First-principles data

Q: What does rigid-ion Morse (force field) give for Ba$_2$SrTi$_3$O$_9$ in P4/mmm?
A: The volume of the unit cell (15 atoms) is 188.6 Å³.

Q: What does DFT-r2SCAN give for In$_5$AlAs$_5$P in Pmm2?
A: The volume of the unit cell is 323.5 Å³, the number of formula units Z is 1 and the volume per atom is 26.96 Å³.

Q: What does DFT-PBEsol give for Zr$_4$C$_3$N in Pm$\bar{3}$m?
A: The volume of the unit cell is 100.1 Å³ and the number of atoms in the cell is 8.

Task: estimate the DFT-r2SCAN result for InGaAl₄Sb₆ in P3m1.
Answer: volume of the unit cell (12 atoms) 363.2 Å³ and volume per atom 30.27 Å³

Q: What does DFT-PBEsol give for V$_4$CrW in P2/m?
A: The volume of the unit cell is 78.42 Å³ and the number of atoms in the cell is 6.

Q: What does DFT-r2SCAN give for Ca3N2 in I4/m?
A: The volume of the unit cell is 947.6 Å³, the number of atoms in the cell is 40 and the volume per atom is 23.69 Å³.

Task: estimate the r²SCAN+rVV10 result for Zr$_3$N$_2$S$_2$Cl$_2$ in P$\bar{3}$m1.
Answer: volume of the unit cell 173.9 Å³ and number of atoms in the cell 9

Q: What does DFT-r2SCAN give for yttrium phosphide in Cmcm?
A: The volume of the unit cell is 179.9 Å³ and the number of formula units Z is 4.

Task: estimate the r²SCAN+rVV10 result for Bi4CdSe7 in P-3m1.
Answer: volume of the unit cell 335.5 Å³ and number of atoms in the cell 12

Q: What does DFT-r2SCAN give for MoNi$_2$ in Cmcm?
A: The volume of the unit cell is 144.2 Å³ and the number of formula units Z is 4.

Task: estimate the PET-OMat-S (machine-learned potential) result for B2 MnNi in Pm$\bar{3}$m.
Answer: volume of the unit cell (Z = 1) 24.71 Å³

Q: What does DFT-r2SCAN give for Sc$_2$Zr$_5$GeS$_{14}$ in P$\bar{1}$?
A: The volume of the unit cell is 521.6 Å³ and the number of atoms in the cell is 22.

Task: estimate the r²SCAN+U result for PtTi$_5$O$_{12}$ in Pnc2.
Answer: volume of the unit cell 372.6 Å³, number of formula units Z 2 and volume per atom 10.35 Å³

Task: estimate the PET-OMat-S (machine-learned potential) result for Li2ZrWO6 in R3.
Answer: volume of the unit cell (hexagonal axes, 30 atoms) 333.3 Å³

Task: estimate the DFT-PBEsol result for Cu$_2$TlTe$_2$ in I4/mmm.
Answer: volume of the unit cell 235.1 Å³ and number of formula units Z 2

Q: What does DFT-r2SCAN give for Zr$_2$GeSiS$_2$ in P$\bar{4}$m2?
A: The volume of the unit cell is 104.6 Å³ and the number of formula units Z is 1.